First-principles data

[SCAN] TaSiAs (space group P3₁12, trigonal): theoretical energy band gap = 0.00 eV
[r²SCAN] Rh5CuAl4 (space group P4/mmm): volume per atom = 13.1 Å^3/atom
[r²SCAN] La4Ni (space group I4/m): (ρλ)_max (worst transport axis) = 23.0 ×10⁻¹⁶ Ω m²
[r2SCAN+rVV10 shifted to the HSE06 gap] C₁₄H₁₆CuN₆S₂ (space group Cmc2₁, orthorhombic): static index of refraction (electronic only) = 1.77, high-frequency dielectric constant = 3.15, refractive index n (λ = 589 nm) = 1.82, long-wavelength birefringence = 0.114, birefringence Δn at 589 nm = 0.131, Abbe number (νd) = 22
[r2SCAN with HSE06 band edges] Sn3O4 (space group P42/mbc), F on O's site, site 8g at 0.33 0.83 0.25, in the growth that favours it most: charge-state +1 formation energy (EF at the VB maximum) = -0.55 eV, charge-state -1 formation energy (EF at the VB maximum) = 2.79 eV
[r²SCAN] TiNbO₄ (space group I4₁md, tetragonal): shear modulus G = 99 GPa, tensile modulus = 259 GPa
[r²SCAN] FePSe (space group P2₁/c, monoclinic): shear modulus G = 126 GPa, tensile modulus = 293 GPa, ν = 0.17, theoretical density = 6.31 g cm⁻³, bulk modulus of elasticity = 146 GPa, A^U = 0.24 [measured: density 6.2 g/cm³ (arsenopyrite type, 298 K, X-ray density)]
[r²SCAN] BaGe(SO₄)₂ (space group R3̄m, rhombohedral): formation energy relative to the convex hull = 104 meV per atom, atomisation energy per atom = 4.73 eV per atom, theoretical density = 4.29 g cm⁻³
[r2SCAN+rVV10 shifted to the HSE06 gap] Rb₂CaUS₄ (space group P2/m, monoclinic): theoretical absorption onset relative to the band gap = 0.33 eV, photon energy at which the direct absorption coefficient reaches 10 μm⁻¹ = 3.31 eV, direct optical absorption coefficient α at λ = 589 nm = 0.00 per μm, ideal PCE at 0.5 μm absorber thickness (direct transitions only) = 5.2 %
[r²SCAN] CaTiO₃ (space group Cmcm, orthorhombic): average Bader volume of Ca = 11.5 Å^3, average Bader volume of Ti = 6.6 Å^3, average Bader volume of O = 12.6 Å^3
[r2SCAN with HSE06 band edges] CdZn₄Se₄S (space group Imm2, orthorhombic), selenium antisite on the sulfur site (Se_S), in the growth that favours it most: charge-state 0 formation energy (EF at the VB maximum) = -0.08 eV
[r2SCAN+rVV10 with HSE06 band edges] vertical MoTe₂/ZrNCl heterostructure of monolayers (remark: this method failed a lab check: barrier for holes): VBO (ZrNCl relative to MoTe₂) = -2.375 eV
[r²SCAN] CuScS₂ (space group P2/m, monoclinic): bulk-to-shear modulus ratio = 1.88, longitudinal wave velocity = 5.89 km/s, vt = 3.28 km/s, mean sound speed = 3.66 km/s, θD = 414 K, κ_min = 1.0 W/(m·K)
[SevenNet-l3i5 (machine-learned potential)] TaMnFe₂Co₄As₄ (space group Pm, monoclinic): shear modulus (VRH average) = 51.56 GPa, Young's modulus (Voigt–Reuss–Hill average) = 137.1 GPa, ω_max(Γ) of the simulation cell = 313.8 cm-1, ΔH_mix relative to MnFeCo₂As₂ (Pmc21) and TaFeCo₂As₂ (Pmc21) = -16.66 meV per atom, ν (Hill average) = 0.330, isotropic aggregate VP = 4.606 km/s
[r2SCAN+rVV10] Li₂PbGeTe₄ (space group Cm, monoclinic): Ge–Te nearest-neighbor distance = 2.58 Å, Li–Te nearest-neighbor distance = 2.76 Å, Pb–Te nearest-neighbor distance = 3.12 Å
[r2SCAN+rVV10] Gd₂H₂I₃Br (space group P3m1, trigonal): Gd–H nearest-neighbor distance = 2.30 Å, Gd–Br nearest-neighbor distance = 2.96 Å, H–I nearest-neighbor distance = 3.12 Å, Gd–I nearest-neighbor distance = 3.14 Å
[r2SCAN+rVV10] LiTaCl6 (space group P-31m): abs(CQ) for Ta = 249 MHz, highest Ta NQR frequency = 53.4 MHz, electric field gradient Vzz at Cl = 7.79 ×10²¹ V/m², Cl-site field-gradient asymmetry parameter = 0.51, abs(CQ) for Cl = 15.4 MHz, highest Cl NQR frequency = 8.03 MHz
[r²SCAN] iridarsenite (IrAs₂): dimensionless Fröhlich coupling strength for electrons = 0.336, electron polaron binding energy = 10 meV, polaronic electron mass = 1.3 m₀, mean LO phonon frequency ωLO = 30 meV
[r2SCAN+rVV10] B₂O₃–MgO–SiO₂ glass (52.7 mol% B₂O₃, 32.1 mol% MgO, 15.3 mol% SiO₂) (remark: a learned potential made the glass): harmonic specific heat at 100 K = 0.316 J/(g K), harmonic specific heat at 150 K = 0.484 J/(g K), harmonic specific heat at 200 K = 0.632 J/(g K), harmonic specific heat at 250 K = 0.760 J/(g K), harmonic specific heat at 300 K = 0.870 J/(g K), harmonic specific heat at 400 K = 1.05 J/(g K)
[HSE] Cs2MgH4 (space group I4/mmm): theoretical energy band gap = 3.96 eV
[r2SCAN+rVV10] C12H13N3O5 (space group P-1): C–C nearest-neighbor distance = 1.38 Å
[r²SCAN] ScTa₄B₆ (space group Cmmm, orthorhombic): compression modulus = 276 GPa
[LDA] PtNi₂Ga (space group I4̄m2, tetragonal): volume per atom = 12.0 Å^3/atom
[r2SCAN+rVV10] C₁₆H₁₆N₂O₁₀Zn (space group P1, triclinic): electron effective mass m* = 3.20 m₀
[r2SCAN+rVV10] CuPtSe₄ (space group C2/m, monoclinic): D(EF) with spin-orbit interaction = 0.42 per eV per atom
[r2SCAN+rVV10 shifted to the HSE06 gap] Cs₂SCl₄ (space group I4/mmm, tetragonal): ordinary-ray index of refraction at a wavelength of 589 nm = 2.01, refractive index nc at 589 nm = 1.58
[r²SCAN] CeIr₂P₂ (space group P4/nmm, tetragonal) (remark: metallic, and in good metals electrons carry most of the heat): bulk-to-shear modulus ratio = 2.02, longitudinal wave velocity = 5.16 km/s, vt = 2.82 km/s, mean sound speed = 3.14 km/s, θD = 367 K, κ_min = 0.93 W/(m·K)
[r2SCAN+rVV10] Ag₂Sb₂MnS₆ (space group C2/m, monoclinic): ΔEf = -0.43 eV per atom
[r2SCAN+rVV10 shifted to the HSE06 gap] Al3(PO4)2F3·7H2O (space group P-1): photon energy at which the direct absorption coefficient reaches 1 μm⁻¹ = 8.37 eV, theoretical absorption onset relative to the band gap = 1.09 eV, photon energy at which the direct absorption coefficient reaches 10 μm⁻¹ = 9.18 eV, direct optical absorption coefficient α at λ = 589 nm = 0.00 per μm, ideal PCE at 0.5 μm absorber thickness (direct transitions only) = 0.0 %
[GGA-PBEsol] Ti2TaW5 (space group C2/m): theoretical density = 15.71 g cm⁻³, mean nearest-neighbour (NN) spacing = 2.714 Å, unit-cell parameter a = 5.480 Å, unit-cell parameter b = 8.945 Å, cell length c = 5.483 Å, β (conventional cell) = 109.8 °
[LDA] SrAuSn (space group P6₃/mmc, hexagonal) (remark: doubtful: it relaxed to a cell whose proportions differ from the given one's by over 8%): ΔEf = -0.76 eV per atom
[r2SCAN+rVV10] C8H24MnN2Se10Sn4 (space group I-4), 119Sn Mössbauer spectrum: isomer shift (IS) at the Sn site relative to CaSnO₃ or SnO₂ = 1.55 mm/s, quadrupole splitting ΔEQ of Sn = 0.61 mm/s, electric field gradient Vzz at Sn = -7.24 ×10²¹ V/m², Sn-site field-gradient asymmetry parameter = 0.31